Simulation summary

## RbCoSeCl6 (space group #1)
r2SCAN+U+rVV10 shifted to the HSE06 gap results
n_∞: 2.00
high-frequency dielectric constant ε_∞: 4.01
n at 589 nm: 2.71
optical birefringence (λ → ∞): 0.099
birefringence (λ = 589 nm): 1.613
direct absorption onset at α = 1 μm⁻¹: 1.73 eV